Simulation summary

Q: What does r2SCAN+rVV10 give for Sr5Se4S (I4/mmm) (at 300 K)?
A: The median mean free path (MFP) of heat-conducting phonons is 37 nm, the median group speed of heat-conducting phonon modes is 2.2 km s⁻¹ and the median lifetime of heat-carrying phonons is 16 ps.

Task: estimate the r2SCAN+rVV10 result for Sc2TeS2 (Immm, no. 71) (at T = 600 K).
Answer: median mean free path (MFP) of heat-conducting phonons 9.8 nm, median group speed of heat-conducting phonon modes 2.7 km s⁻¹ and median lifetime of heat-carrying phonons 3.8 ps

Q: What does r²SCAN give for TlCuZrS3 (Cmcm, no. 63) (at T = 300 K)?
A: The median mean free path (MFP) of heat-conducting phonons is 5.1 nm, the median group speed of heat-conducting phonon modes is 2.7 km s⁻¹ and the median lifetime of heat-carrying phonons is 2.1 ps.

Task: estimate the r²SCAN result for GdScS3 (Pnma, no. 62) (at T = 300 K).
Answer: median mean free path (MFP) of heat-conducting phonons 15 nm, median group speed of heat-conducting phonon modes 2.2 km s⁻¹ and median lifetime of heat-carrying phonons 7.3 ps